Simulation summary

We ran r2SCAN shifted to the HSE06 gap on CuSnF6 (C2/c) and found that its direct-transition absorption onset at α = 1 × 10⁴ cm⁻¹ is 4.58 eV, its calculated absorption threshold measured from the band-gap energy is 0.17 eV, its direct-transition absorption onset at α = 10 × 10⁴ cm⁻¹ is 4.66 eV, its linear absorption coefficient (direct transitions, 589 nm) is 0.00 per μm and its photovoltaic efficiency limit of a 0.5 μm film from direct optical transitions is 0.0 %. We ran r2SCAN+rVV10 shifted to the HSE06 gap on C6H18B10O2 (P-1) and found that its direct-transition absorption onset at α = 1 × 10⁴ cm⁻¹ is 6.79 eV, its calculated absorption threshold measured from the band-gap energy is 0.11 eV, its direct-transition absorption onset at α = 10 × 10⁴ cm⁻¹ is 7.32 eV, its linear absorption coefficient (direct transitions, 589 nm) is 0.00 per μm and its photovoltaic efficiency limit of a 0.5 μm film from direct optical transitions is 0.0 %. We ran r2SCAN+rVV10 shifted to the HSE06 gap on C6H5AlO6P2 (P21/c) and found that its direct-transition absorption onset at α = 1 × 10⁴ cm⁻¹ is 4.99 eV, its calculated absorption threshold measured from the band-gap energy is 0.01 eV, its direct-transition absorption onset at α = 10 × 10⁴ cm⁻¹ is 5.07 eV, its linear absorption coefficient (direct transitions, 589 nm) is 0.00 per μm and its photovoltaic efficiency limit of a 0.5 μm film from direct optical transitions is 0.0 %. When CaSi2B2O8 (Pnma) is calculated with r2SCAN shifted to the HSE06 gap, the direct-transition absorption onset at α = 1 × 10⁴ cm⁻¹ is 8.48 eV, the calculated absorption threshold measured from the band-gap energy is 0.81 eV, the direct-transition absorption onset at α = 10 × 10⁴ cm⁻¹ is 9.04 eV, the linear absorption coefficient (direct transitions, 589 nm) is 0.00 per μm and the photovoltaic efficiency limit of a 0.5 μm film from direct optical transitions is 0.0 %. When Hg2GeF8 (C2/m) is calculated with r2SCAN shifted to the HSE06 gap, the direct-transition absorption onset at α = 1 × 10⁴ cm⁻¹ is 4.17 eV, the calculated absorption threshold measured from the band-gap energy is 0.71 eV, the direct-transition absorption onset at α = 10 × 10⁴ cm⁻¹ is 5.37 eV, the linear absorption coefficient (direct transitions, 589 nm) is 0.00 per μm and the photovoltaic efficiency limit of a 0.5 μm film from direct optical transitions is 0.0 %. We ran r2SCAN shifted to the HSE06 gap on Li4(OH)3Br (P21/m) and found that its direct-transition absorption onset at α = 1 × 10⁴ cm⁻¹ is 6.23 eV, its calculated absorption threshold measured from the band-gap energy is 0.03 eV, its direct-transition absorption onset at α = 10 × 10⁴ cm⁻¹ is 6.97 eV, its linear absorption coefficient (direct transitions, 589 nm) is 0.00 per μm and its photovoltaic efficiency limit of a 0.5 μm film from direct optical transitions is 0.0 %. When Ba5Ta2O10 (Cmc21) is calculated with r2SCAN shifted to the HSE06 gap, the direct-transition absorption onset at α = 1 × 10⁴ cm⁻¹ is 4.61 eV, the calculated absorption threshold measured from the band-gap energy is 0.21 eV, the direct-transition absorption onset at α = 10 × 10⁴ cm⁻¹ is 5.16 eV, the linear absorption coefficient (direct transitions, 589 nm) is 0.00 per μm and the photovoltaic efficiency limit of a 0.5 μm film from direct optical transitions is 0.0 %. When HfSi2O6 (C2/c) is calculated with r2SCAN shifted to the HSE06 gap, the direct-transition absorption onset at α = 1 × 10⁴ cm⁻¹ is 7.53 eV, the calculated absorption threshold measured from the band-gap energy is 0.09 eV, the direct-transition absorption onset at α = 10 × 10⁴ cm⁻¹ is 7.59 eV, the linear absorption coefficient (direct transitions, 589 nm) is 0.00 per μm and the photovoltaic efficiency limit of a 0.5 μm film from direct optical transitions is 0.0 %. When eitelite Na2Mg(CO3)2 is calculated with r2SCAN shifted to the HSE06 gap, the direct-transition absorption onset at α = 1 × 10⁴ cm⁻¹ is 7.12 eV, the calculated absorption threshold measured from the band-gap energy is 0.54 eV, the direct-transition absorption onset at α = 10 × 10⁴ cm⁻¹ is 8.24 eV, the linear absorption coefficient (direct transitions, 589 nm) is 0.00 per μm and the photovoltaic efficiency limit of a 0.5 μm film from direct optical transitions is 0.0 %. When CsKHgS2 (Cmme) is calculated with r2SCAN+rVV10 shifted to the HSE06 gap, the direct-transition absorption onset at α = 1 × 10⁴ cm⁻¹ is 3.70 eV, the calculated absorption threshold measured from the band-gap energy is 0.47 eV, the direct-transition absorption onset at α = 10 × 10⁴ cm⁻¹ is 3.96 eV, the linear absorption coefficient (direct transitions, 589 nm) is 0.00 per μm and the photovoltaic efficiency limit of a 0.5 μm film from direct optical transitions is 0.6 %. We ran r2SCAN+rVV10 shifted to the HSE06 gap on C5H3CoN8NaO2 (C2/c) and found that its direct-transition absorption onset at α = 1 × 10⁴ cm⁻¹ is 3.17 eV, its calculated absorption threshold measured from the band-gap energy is 0.00 eV, its direct-transition absorption onset at α = 10 × 10⁴ cm⁻¹ is 3.71 eV, its linear absorption coefficient (direct transitions, 589 nm) is 0.00 per μm and its photovoltaic efficiency limit of a 0.5 μm film from direct optical transitions is 2.8 %. When ordered Li2Se0.5S0.5 (P4/mmm) is calculated with r2SCAN shifted to the HSE06 gap, the direct-transition absorption onset at α = 1 × 10⁴ cm⁻¹ is 4.90 eV, the calculated absorption threshold measured from the band-gap energy is 1.04 eV, the direct-transition absorption onset at α = 10 × 10⁴ cm⁻¹ is 5.38 eV, the linear absorption coefficient (direct transitions, 589 nm) is 0.00 per μm and the photovoltaic efficiency limit of a 0.5 μm film from direct optical transitions is 0.0 %. When Rb2ZrS4 (Pbca) is calculated with r2SCAN+rVV10 shifted to the HSE06 gap, the direct-transition absorption onset at α = 1 × 10⁴ cm⁻¹ is 2.85 eV, the calculated absorption threshold measured from the band-gap energy is 0.01 eV, the direct-transition absorption onset at α = 10 × 10⁴ cm⁻¹ is 2.91 eV, the linear absorption coefficient (direct transitions, 589 nm) is 0.00 per μm and the photovoltaic efficiency limit of a 0.5 μm film from direct optical transitions is 6.4 %. We ran r2SCAN shifted to the HSE06 gap on K2Li(NH2)3 (P42/m) and found that its direct-transition absorption onset at α = 1 × 10⁴ cm⁻¹ is 3.79 eV, its calculated absorption threshold measured from the band-gap energy is 0.17 eV, its direct-transition absorption onset at α = 10 × 10⁴ cm⁻¹ is 6.10 eV, its linear absorption coefficient (direct transitions, 589 nm) is 0.00 per μm and its photovoltaic efficiency limit of a 0.5 μm film from direct optical transitions is 0.3 %. We ran r2SCAN shifted to the HSE06 gap on Rb3EuSi2O7 (P63/mmc) and found that its direct-transition absorption onset at α = 1 × 10⁴ cm⁻¹ is 3.26 eV, its calculated absorption threshold measured from the band-gap energy is 0.01 eV, its direct-transition absorption onset at α = 10 × 10⁴ cm⁻¹ is 8.39 eV, its linear absorption coefficient (direct transitions, 589 nm) is 0.00 per μm and its photovoltaic efficiency limit of a 0.5 μm film from direct optical transitions is 2.3 %. When Cs3P7 (P41) is calculated with r2SCAN+rVV10 shifted to the HSE06 gap, the direct-transition absorption onset at α = 1 × 10⁴ cm⁻¹ is 3.16 eV, the calculated absorption threshold measured from the band-gap energy is 0.08 eV, the direct-transition absorption onset at α = 10 × 10⁴ cm⁻¹ is 3.23 eV, the linear absorption coefficient (direct transitions, 589 nm) is 0.00 per μm and the photovoltaic efficiency limit of a 0.5 μm film from direct optical transitions is 3.0 %. We ran r2SCAN shifted to the HSE06 gap on Ba2TiSi2O8 (P4bm) and found that its direct-transition absorption onset at α = 1 × 10⁴ cm⁻¹ is 5.92 eV, its calculated absorption threshold measured from the band-gap energy is 0.08 eV, its direct-transition absorption onset at α = 10 × 10⁴ cm⁻¹ is 6.06 eV, its linear absorption coefficient (direct transitions, 589 nm) is 0.00 per μm and its photovoltaic efficiency limit of a 0.5 μm film from direct optical transitions is 0.0 %. When Rb2HAsO4·6H2O (Cc) is calculated with r2SCAN shifted to the HSE06 gap, the direct-transition absorption onset at α = 1 × 10⁴ cm⁻¹ is 6.87 eV, the calculated absorption threshold measured from the band-gap energy is 0.68 eV, the direct-transition absorption onset at α = 10 × 10⁴ cm⁻¹ is 7.42 eV, the linear absorption coefficient (direct transitions, 589 nm) is 0.00 per μm and the photovoltaic efficiency limit of a 0.5 μm film from direct optical transitions is 0.0 %. We ran r2SCAN+rVV10 shifted to the HSE06 gap on K4SiS4 (P42/nmc) and found that its direct-transition absorption onset at α = 1 × 10⁴ cm⁻¹ is 4.50 eV, its calculated absorption threshold measured from the band-gap energy is 0.45 eV, its direct-transition absorption onset at α = 10 × 10⁴ cm⁻¹ is 4.99 eV, its linear absorption coefficient (direct transitions, 589 nm) is 0.00 per μm and its photovoltaic efficiency limit of a 0.5 μm film from direct optical transitions is 0.0 %. We ran r2SCAN shifted to the HSE06 gap on Na2PuF6 (Immm) and found that its direct-transition absorption onset at α = 1 × 10⁴ cm⁻¹ is 4.08 eV, its calculated absorption threshold measured from the band-gap energy is 0.52 eV, its direct-transition absorption onset at α = 10 × 10⁴ cm⁻¹ is 6.77 eV, its linear absorption coefficient (direct transitions, 589 nm) is 0.00 per μm and its photovoltaic efficiency limit of a 0.5 μm film from direct optical transitions is 0.0 %. We ran r2SCAN+rVV10 shifted to the HSE06 gap on Mg(AsF6)2 (P-1) and found that its direct-transition absorption onset at α = 1 × 10⁴ cm⁻¹ is 7.90 eV, its calculated absorption threshold measured from the band-gap energy is 0.16 eV, its direct-transition absorption onset at α = 10 × 10⁴ cm⁻¹ is 8.50 eV, its linear absorption coefficient (direct transitions, 589 nm) is 0.00 per μm and its photovoltaic efficiency limit of a 0.5 μm film from direct optical transitions is 0.0 %. We ran r2SCAN shifted to the HSE06 gap on ScGaO3 (P63cm) and found that its direct-transition absorption onset at α = 1 × 10⁴ cm⁻¹ is 5.22 eV, its calculated absorption threshold measured from the band-gap energy is 0.23 eV, its direct-transition absorption onset at α = 10 × 10⁴ cm⁻¹ is 5.94 eV, its linear absorption coefficient (direct transitions, 589 nm) is 0.00 per μm and its photovoltaic efficiency limit of a 0.5 μm film from direct optical transitions is 0.0 %. We ran r2SCAN+rVV10 shifted to the HSE06 gap on C14H8Cl4K2O5 (C2/c) and found that its direct-transition absorption onset at α = 1 × 10⁴ cm⁻¹ is 4.84 eV, its calculated absorption threshold measured from the band-gap energy is 0.19 eV, its direct-transition absorption onset at α = 10 × 10⁴ cm⁻¹ is 4.90 eV, its linear absorption coefficient (direct transitions, 589 nm) is 0.00 per μm and its photovoltaic efficiency limit of a 0.5 μm film from direct optical transitions is 0.0 %. When RaBeH4 (Ama2) is calculated with r2SCAN shifted to the HSE06 gap, the direct-transition absorption onset at α = 1 × 10⁴ cm⁻¹ is 4.82 eV, the calculated absorption threshold measured from the band-gap energy is 0.09 eV, the direct-transition absorption onset at α = 10 × 10⁴ cm⁻¹ is 5.37 eV, the linear absorption coefficient (direct transitions, 589 nm) is 0.00 per μm and the photovoltaic efficiency limit of a 0.5 μm film from direct optical transitions is 0.0 %. When Li2GaH5 (I41/amd) is calculated with r2SCAN shifted to the HSE06 gap, the direct-transition absorption onset at α = 1 × 10⁴ cm⁻¹ is 4.79 eV, the calculated absorption threshold measured from the band-gap energy is 0.17 eV, the direct-transition absorption onset at α = 10 × 10⁴ cm⁻¹ is 4.99 eV, the linear absorption coefficient (direct transitions, 589 nm) is 0.00 per μm and the photovoltaic efficiency limit of a 0.5 μm film from direct optical transitions is 0.0 %. When Li2SrPbCl6 (R3) is calculated with r2SCAN+rVV10 shifted to the HSE06 gap, the direct-transition absorption onset at α = 1 × 10⁴ cm⁻¹ is 4.91 eV, the calculated absorption threshold measured from the band-gap energy is 0.01 eV, the direct-transition absorption onset at α = 10 × 10⁴ cm⁻¹ is 5.43 eV, the linear absorption coefficient (direct transitions, 589 nm) is 0.00 per μm and the photovoltaic efficiency limit of a 0.5 μm film from direct optical transitions is 0.0 %. We ran r2SCAN+rVV10 shifted to the HSE06 gap on C14H32Br6P2Se (P-1) and found that its direct-transition absorption onset at α = 1 × 10⁴ cm⁻¹ is 3.25 eV, its calculated absorption threshold measured from the band-gap energy is 0.11 eV, its direct-transition absorption onset at α = 10 × 10⁴ cm⁻¹ is 3.96 eV, its linear absorption coefficient (direct transitions, 589 nm) is 0.00 per μm and its photovoltaic efficiency limit of a 0.5 μm film from direct optical transitions is 2.2 %. When CaHAt2 (P-1) is calculated with r2SCAN shifted to the HSE06 gap + SOC, the direct-transition absorption onset at α = 1 × 10⁴ cm⁻¹ is 3.79 eV, the calculated absorption threshold measured from the band-gap energy is 0.29 eV, the direct-transition absorption onset at α = 10 × 10⁴ cm⁻¹ is 4.14 eV, the linear absorption coefficient (direct transitions, 589 nm) is 0.00 per μm and the photovoltaic efficiency limit of a 0.5 μm film from direct optical transitions is 0.5 %. We ran r2SCAN shifted to the HSE06 gap on Ba2NbN3 (C2/c) and found that its direct-transition absorption onset at α = 1 × 10⁴ cm⁻¹ is 3.00 eV, its calculated absorption threshold measured from the band-gap energy is 0.08 eV, its direct-transition absorption onset at α = 10 × 10⁴ cm⁻¹ is 3.39 eV, its linear absorption coefficient (direct transitions, 589 nm) is 0.00 per μm and its photovoltaic efficiency limit of a 0.5 μm film from direct optical transitions is 4.4 %. We ran r2SCAN shifted to the HSE06 gap + SOC on PbYInBr6 (P-31c) and found that its direct-transition absorption onset at α = 1 × 10⁴ cm⁻¹ is 3.07 eV, its calculated absorption threshold measured from the band-gap energy is 0.01 eV, its direct-transition absorption onset at α = 10 × 10⁴ cm⁻¹ is 3.34 eV, its linear absorption coefficient (direct transitions, 589 nm) is 0.00 per μm and its photovoltaic efficiency limit of a 0.5 μm film from direct optical transitions is 3.6 %. We ran r2SCAN shifted to the HSE06 gap on CaZn2Si2O7·H2O (Aea2) and found that its direct-transition absorption onset at α = 1 × 10⁴ cm⁻¹ is 6.06 eV, its calculated absorption threshold measured from the band-gap energy is 0.52 eV, its direct-transition absorption onset at α = 10 × 10⁴ cm⁻¹ is 6.78 eV, its linear absorption coefficient (direct transitions, 589 nm) is 0.00 per μm and its photovoltaic efficiency limit of a 0.5 μm film from direct optical transitions is 0.0 %. When BaCo3V2O8(OH)2 (R-3m) is calculated with r2SCAN+U shifted to the HSE06 gap, the direct-transition absorption onset at α = 1 × 10⁴ cm⁻¹ is 3.90 eV, the calculated absorption threshold measured from the band-gap energy is 0.09 eV, the direct-transition absorption onset at α = 10 × 10⁴ cm⁻¹ is 4.06 eV, the linear absorption coefficient (direct transitions, 589 nm) is 0.00 per μm and the photovoltaic efficiency limit of a 0.5 μm film from direct optical transitions is 0.1 %.